DFT results

DFT (r2SCAN) gives Sc3CoAg2 in No. 65 an elastic tensor component C44 of 46.7 GPa, an elastic tensor component C55 of 45.7 GPa and an elastic tensor component C66 of 29.5 GPa.

r2SCAN+rVV10 predicts that Ca4SbNTe in No. 63 has an elastic tensor component C44 of 25.6 GPa, an elastic tensor component C55 of 46.8 GPa and an elastic tensor component C66 of 25.3 GPa.

r2SCAN+rVV10 predicts that RhS4 in P21/c has an elastic tensor component C44 of 40.2 GPa, an elastic tensor component C55 of 6.2 GPa, an elastic tensor component C66 of 3.2 GPa, an elastic tensor component C15 of -2.5 GPa, an elastic tensor component C25 of 1.3 GPa and an elastic tensor component C35 of -1.0 GPa.

DFT (r2SCAN) predicts that Ba2Pt2In in No. 15 has an elastic tensor component C11 of 77.6 GPa, an elastic tensor component C12 of 39.3 GPa, an elastic tensor component C13 of 51.8 GPa, an elastic tensor component C22 of 84.1 GPa, an elastic tensor component C23 of 45.2 GPa and an elastic tensor component C33 of 92.3 GPa.

DFT (r2SCAN) predicts that Cs3In3(PO4)4 in C2/c has an elastic tensor component C44 of 20.4 GPa, an elastic tensor component C55 of 28.4 GPa, an elastic tensor component C66 of 26.9 GPa, an elastic tensor component C15 of 7.8 GPa, an elastic tensor component C25 of -0.6 GPa and an elastic tensor component C35 of 2.1 GPa.

DFT (r2SCAN) predicts that MnTi5N6 in No. 12 has an elastic tensor component C11 of 514 GPa, an elastic tensor component C12 of 146 GPa, an elastic tensor component C13 of 151 GPa, an elastic tensor component C22 of 516 GPa, an elastic tensor component C23 of 161 GPa and an elastic tensor component C33 of 500 GPa.

DFT (r2SCAN) predicts that ZrNbAg in No. 129 has an elastic tensor component C11 of 189 GPa, an elastic tensor component C12 of 98.3 GPa, an elastic tensor component C13 of 104 GPa, an elastic tensor component C33 of 176 GPa, an elastic tensor component C44 of 44.2 GPa and an elastic tensor component C66 of 53.0 GPa.

r2SCAN+U gives Cs2NaMnF6 in No. 12 an elastic tensor component C46 of -1.4 GPa.